Computed values

Within PET-OMat-S (machine-learned potential), Fe8Co4Ni3Pd (Pmm2) is found to have a unit cell volume of 186.2 Å³ and a number of atoms in the cell of 16.
AgCsLi2S4Sn2 (Cm) was studied in PBE0, where its unit cell volume (20 atoms) equals 609.5 Å³.
Within r²SCAN, Hf2N2S (P6_3/mmc) is found to have a volume of the conventional unit cell (10 atoms) of 140.9 Å³.
Within GGA-PBEsol, GaAl4As4Sb (R3m) is found to have a cell volume (hexagonal axes) of 718.2 Å³, a number of atoms in the cell of 30 and a volume per atom of 23.94 Å³.
N2WZr (P-6m2) was studied in GGA-PBEsol, where its unit-cell volume equals 43.77 Å³ and its number of formula units Z equals 1.
Sn2SiGe3 (Cm) was studied in PBE+D3(BJ), where its volume of the unit cell (Z = 4) equals 634.6 Å³.
GeHf2SiTi2 (P4mm) was studied in GGA-PBEsol, where its unit-cell volume equals 101.9 Å³ and its number of formula units Z equals 1.
Within r²SCAN, Ag2Al2S3Te (C2) is found to have a unit cell volume of 373.4 Å³ and a number of formula units Z of 2.
Ge2PbSi (Pmm2) was studied in LDA, where its unit cell volume (4 atoms) equals 98.49 Å³.
AlCHf2 MAX phase was studied in r²SCAN, where its unit-cell volume (Z = 2) equals 132.2 Å³.
Ru7Al (Fm-3m) was studied in PET-MAD-S 1.6 (machine-learned potential), where its unit cell volume equals 435.0 Å³, its number of atoms in the cell equals 32 and its volume per atom equals 13.59 Å³.
Within r²SCAN, VBAsO (P4/nmm) is found to have a unit-cell volume (8 atoms) of 109.6 Å³.
Within r²SCAN+D3(BJ), S4SeTeW3 (Cm) is found to have a unit-cell volume of 356.5 Å³, a number of atoms in the cell of 18 and a volume per atom of 19.81 Å³.
Within HSE, HfIn3Sc2 (P4/mmm) is found to have a cell volume (6 atoms) of 131.7 Å³ and a volume per atom of 21.96 Å³.
Ti2CoAl8 (P4/mmm) was studied in SCAN, where its unit cell volume (Z = 1) equals 166.1 Å³.
Within MACE-MPA-0 (machine-learned potential), LaBiPbSnO6 (R3) is found to have a volume of the unit cell (hexagonal axes, 30 atoms) of 493.6 Å³ and a volume per atom of 16.45 Å³.
C2GeSn2 (R3m) was studied in GGA-PBEsol, where its unit cell volume (hexagonal axes, Z = 6) equals 509.3 Å³.
MoO6W (Pnma) was studied in r²SCAN, where its volume of the unit cell equals 462.4 Å³ and its number of formula units Z equals 4.
Within r²SCAN+rVV10, In (P4/mmm) is found to have a cell volume of 1481 Å³ and a number of atoms in the cell of 54.
ORb6Se2 (P-3m1) was studied in HSE06+D3, where its unit cell volume (Z = 1) equals 274.0 Å³.
La6Sb5Sn (C2/m) was studied in r²SCAN+rVV10, where its unit cell volume (24 atoms) equals 836.2 Å³.
MoN3Y (Cmcm) was studied in r²SCAN, where its unit-cell volume equals 270.8 Å³, its number of formula units Z equals 4 and its volume per atom equals 13.54 Å³.
Within GGA-PBEsol, Ga2OTi6 (Fm-3m) is found to have a unit cell volume (Z = 4) of 517.5 Å³.
CHf3 (Immm) was studied in MS1, where its unit cell volume equals 143.6 Å³ and its number of formula units Z equals 2.
Within GGA-PBEsol, Ce4Fe3MnSi4 (P-4m2) is found to have a unit-cell volume of 210.8 Å³ and a number of formula units Z of 1.
C6H14N4O4Se2 (P-1) was studied in r²SCAN+D3(BJ), where its unit-cell volume equals 316.5 Å³, its number of formula units Z equals 1 and its volume per atom equals 10.55 Å³.
Ba2CdSbO6 (Fm-3m) was studied in SevenNet-0 (machine-learned potential), where its unit cell volume (Z = 4) equals 620.4 Å³.
Within GGA-PBEsol, tetragonal BCr is found to have a unit cell volume of 130.0 Å³, a number of atoms in the cell of 16 and a volume per atom of 8.126 Å³.
Within MACE-MPA-0 (machine-learned potential), Ag3Ni (Pm-3m) is found to have a conventional cell volume of 65.11 Å³, a number of atoms in the cell of 4 and a volume per atom of 16.28 Å³.
Within r²SCAN+D3(BJ)-ATM, Cu2Ga2Ge (P-3m1) is found to have a unit cell volume (Z = 1) of 76.37 Å³.
Al4CrRh5 (P4/mmm) was studied in r²SCAN, where its unit-cell volume equals 133.6 Å³ and its number of formula units Z equals 1.
Within GGA-PBEsol, Cu8Li3Zn3 (C2/m) is found to have a unit-cell volume of 332.1 Å³, a number of formula units Z of 2 and a volume per atom of 11.86 Å³.